| Crystal | Symmetry | Case | Functional | Seebeck coefficient at 900 K (doping 1e+18 per cm³) [μV/K] | Seebeck coefficient at 900 K (doping 1e+19 per cm³) [μV/K] | Seebeck coefficient at 900 K (doping 1e+20 per cm³) [μV/K] | Seebeck coefficient at 900 K (doping 1e+21 per cm³) [μV/K] |
|---|---|---|---|---|---|---|---|
| titanite-type TaAlCaO₅ | - | holes in the valence band | r2SCAN + SOC | 823 | 625 | 427 | 232 |
| SiSe2 | I4/mcm | electrons | HSE06 + SOC | -608 | -412 | -237 | -126 |